Simulation summary

Ba₂ScO₃Br (P4/nmm); r2SCAN; ⟨q_Bader⟩(Ba) 1.53 e; ⟨q_Bader⟩(Sc) 2.01 e; ⟨q_Bader⟩(O) -1.43 e; ⟨q_Bader⟩(Br) -0.78 e
AgTaTeO₆ (P3̄1c); r2SCAN; calculated bandgap 1.10 eV
CaZnTi2O6 (C2/c); r2SCAN; pressure dependence ∂νi/∂P of the highest-frequency vibration 6.0 cm-1/GPa; Grüneisen parameter γi of the highest-wavenumber mode 0.62; smallest Gruneisen parameter of phonon modes at 50 cm-1 and above -1.1; bulk modulus (K) 87 GPa
intermetallic Ta₇Nb (I4/mmm); r2SCAN; Re(ε) at 633 nm -4.1; imaginary part of the dielectric function at 633 nm 6.9
CsNaTiO₃ (cesium sodium titanium oxide) (Cmcm), point defect N_O, at (0.29, 0, 0), Wyckoff 8e, for the growth condition that minimizes the defect's E_f; r²SCAN with HSE06 band edges; formation energy in the +3 charge state with the Fermi level at the valence band maximum -0.48 eV; formation energy in the +2 charge state with the Fermi level at the valence band maximum -0.83 eV; formation energy in the +1 charge state with the Fermi level at the valence band maximum 0.39 eV; formation energy in the 0 charge state with the Fermi level at the valence band maximum 2.11 eV; formation energy in the -1 charge state with the Fermi level at the valence band maximum 4.33 eV
R-3m Sb(0001) on P63/mmc Ta2AlC(0001); r²SCAN+rVV10; interfacial work of separation 2.09 J/m^2; shortest film–substrate distance 2.71 angstrom; contact potential difference Φ(Sb) − Φ(Ta₂AlC) -1.12 eV
anti-CdCl2-type diyttrium carbide, (0001) in-plane biaxial strain of -0.8%; BEEF-vdW; lowest Γ-point phonon frequency excluding acoustic modes (imaginary reported as negative) 128.8 cm^-1
Pm3̄m ScRh₃ (100)/I4/mcm SrS₂ (001); r²SCAN+rVV10; shortest film–substrate distance 2.16 angstrom; potential step due to the interface dipole -0.20 eV
LaRh₄As₃ (lanthanum rhodium arsenide) (P4/mmm); r2SCAN; modulus of rigidity 33.6 GPa; modulus of elasticity in tension 92.7 GPa; Poisson's coefficient ν 0.38; calculated density 9.02 g cm⁻³; K 122 GPa; elastic anisotropy index Aᵁ 4.4
Rb2YBiS4 (P2/m), at 4 GPa; PBEsol; lowest Γ-point phonon frequency excluding acoustic modes (imaginary reported as negative) 57.29 cm^-1
intermetallic Sr₂Au₃Zn₄Sn (P4̄m2), tin-119 Mössbauer spectra; r2SCAN; δ(Sn) relative to CaSnO₃ or SnO₂ 2.01 mm/s; Mössbauer quadrupole splitting of tin 1.30 mm/s; EFG Vzz (Sn) -15.7 ×10²¹ V/m²; asymmetry parameter of the electric field gradient at Sn 0.00
Hf₂TiPt₄Sb₄ (hafnium titanium platinum antimonide) (I4̄2m); r²SCAN+SOC (remark: The undoped crystal's own electrons and holes change the coefficient by 10 μV/K or more up to 10¹⁸ per cm³ at 900 K, and the second set's often at heavier doping and lower temperature too. Those values hang on the gap, and on giving electrons and holes the same relaxation time. HSE06 gives these bands a gap of 1.19 eV); σ/τ at zero doping and T = 600 K 0.00076 ×10¹⁸ per Ω m s; σ/τ at zero doping and T = 900 K 0.030 ×10¹⁸ per Ω m s
Mg2CuAu9 (P4/mmm); r2SCAN; volume per atom 16.9 A^3/atom
intermetallic Mg₂In₃Sn₂ (P1̄); r2SCAN; unscreened plasma frequency 7.15 eV; rms electron group velocity at EF 10.7 ×10⁵ m/s; product of electrical resistivity ρ and carrier mean free path λ 10.8 ×10⁻¹⁶ Ω m²; ħω_p,min 6.66 eV; ħω_p (max) 7.52 eV; resistivity–mean free path product along the best axis 9.90 ×10⁻¹⁶ Ω m²
AuIr₂S₄ (gold iridium sulfide) (Fd3̄m); r2SCAN; modulus of rigidity 32.0 GPa; modulus of elasticity in tension 88.6 GPa; Poisson's coefficient ν 0.39; calculated density 9.23 g cm⁻³; K 129 GPa; elastic anisotropy index Aᵁ 0.10
Ba₄Sc₃UO₁₂ (barium scandium uranium oxide) (Im3̄m); r2SCAN; occupation n_5p per Ba atom 5.9; EF-referenced center of mass of the occupied Ba 5p partial DOS -10.89 eV; occupation n_3d per Sc atom 1.2; EF-referenced center of mass of the occupied Sc 3d partial DOS -2.09 eV; occupation n_6d per U atom 1.9; EF-referenced center of mass of the occupied U 6d partial DOS -3.82 eV